Computed values

formula, symmetry, case, functional, remark, result
Bi2GeO5, Cmc21, "oxygen-site vacancy, 8b site (0.25, 0.01, 0.72), under growth conditions most favorable to the defect", r²SCAN with HSE06 band edges, further charges may be stable, formation energy for E_F in the middle of the band gap 0.25 eV
BaRuTe, P-6m2, -, optB86b-vdW, -, electronic DOS in a window of about ±0.2 eV centered on the Fermi energy 1.181 states/eV per atom